silver titanyl phosphate (Pna2_1) by hybrid DFT (HSE06) -> cell volume 837.8 Å³, number of formula units Z 8, volume per atom 13.09 Å³
Li8Al4As (R-3m) by DFT (PBE) -> cell volume (hexagonal axes, Z = 3) 611.5 Å³
Cu2GeSeS2 (Cc) by r²SCAN+D3(BJ)-ATM -> cell volume (Z = 4) 457.0 Å³, volume per atom 19.04 Å³
MgTa2S4 (Imm2) by hybrid DFT (HSE06) -> cell volume 253.0 Å³, number of formula units Z 2